DFT results

Sr3GaAlSi2 (Imm2) | r2SCAN | formation energy: -0.54 eV per atom
CoAlIrO6 (P-31c, No. 163) | r²SCAN+U | formation energy: -1.54 eV per atom
ScTiTaO6 (P4_2nm, No. 102) | r2SCAN | formation energy: -3.44 eV per atom
BaSiF6 (Fm-3m, No. 225) | optB88-vdW | formation energy: -3.55 eV per atom [experiment: BaSiF6 (R-3m): formation enthalpy -2894 kJ/mol (298 K)]
KCN (R3m, No. 160) | PET-OMat-S (machine-learned potential) | formation energy: -0.31 eV per atom [experiment: KCN (Fm-3m): formation enthalpy -113 kJ/mol (298 K)]
Pb3BiV3O12 (Cc, No. 9) | HSE06, corrected for spin-orbit coupling | formation energy: -1.88 eV per atom
LaNiO2 (P4/mmm) | PBEsol | formation energy: -2.24 eV per atom
ilmenite NiTiO3 | r²SCAN+U | formation energy: -2.48 eV per atom [experiment: formation enthalpy -1202.4 kJ/mol (298 K)]
Ag3AlGa2S6 (P31m), P31m order with 33% unlike pairs | PBEsol | formation energy: -0.52 eV per atom
Ca8AuP5 (I-4) | r2SCAN | formation energy: -1.28 eV per atom
Zr2V12P7 (P-6, No. 174) | r2SCAN | formation energy: -0.98 eV per atom
La2GaSbTe6 (Cm) | rVV10 | formation energy: -0.76 eV per atom
Li5SbS4Cl2 (Amm2, No. 38) | r2SCAN | formation energy: -1.33 eV per atom
AlNbO4 (P2, No. 3) | PBEsol | formation energy: -2.71 eV per atom
SrGdCuTeSe2 (Cmcm, No. 63) | r²SCAN+rVV10 | formation energy: -1.64 eV per atom
Sn2PbSi (C2, No. 5) | PBEsol | formation energy: 0.19 eV per atom
Ag4CuIn5 (P3m1, No. 156) | optB88-vdW (remark: doubtful: it includes the strain energy of another functional's geometry) | formation energy: 0.12 eV per atom
Ba4WN4I2 (P2_1, No. 4) | r²SCAN+rVV10 | formation energy: -1.46 eV per atom
FeAl2Si (P6_3/mmc, No. 194) | RPA@r²SCAN | formation energy: -0.28 eV per atom
LuScNi2Ga4 (Amm2, No. 38) | MACE-MPA-0 (machine-learned potential) | formation energy: -0.66 eV per atom
LiRhS2 (P-3m1, No. 164) | PBEsol | formation energy: -0.89 eV per atom
Sc2Sn (P6_3/mmc, No. 194) | SevenNet-l3i5 (machine-learned potential) | formation energy: -0.60 eV per atom
arsenopyrite-type RuAsS | r2SCAN | formation energy: -0.60 eV per atom
LaTiNO2 (I2_12_12_1, No. 24) | MACE-MPA-0+D3(BJ) (machine-learned potential) | formation energy: -2.92 eV per atom
Sr3Ca2Ag (P-1, No. 2) | r2SCAN | formation energy: -0.07 eV per atom
Cs5TlPb8 (R-3m, No. 166) | r2SCAN | formation energy: -0.32 eV per atom
C2N2Se4 (P2_1/c, No. 14) | optB88-vdW (remark: doubtful: it includes the strain energy of another functional's geometry) | formation energy: 0.45 eV per atom
ZnBe3Se4 (I-42m, No. 121) | r2SCAN | formation energy: -0.90 eV per atom
AuAg2In (P4/mmm, No. 123) | LDA | formation energy: -0.13 eV per atom
Sr2RuZn6 (P-3m1, No. 164) | r2SCAN | formation energy: -0.13 eV per atom
RbAgRu2O8 (C2/m) | r2SCAN | formation energy: -0.92 eV per atom
Cs2K2OIBr (I4mm) | r2SCAN | formation energy: -1.67 eV per atom